DFT results

Zr<sub>2</sub>CI<sub>2</sub> (P-3m1) by r2SCAN -> E<sub>f</sub> -1.04 eV/atom
CdCuAgSiS<sub>4</sub> (I-4) by mBJ -> computed E<sub>g</sub>^dir 1.711 eV
ZnSrSb<sub>3</sub> (P4/nmm) by r2SCAN -> density 5.76 g/cm³, formation energy ΔE<sub>cp</sub> relative to the most competing phases 192 meV per atom, energy of cohesion 2.54 eV/atom, N(E<sub>F</sub>) 0.43 per eV per atom
Mo<sub>2</sub>InLiO<sub>8</sub> (C2/c) by r2SCAN -> incompressibility 122 GPa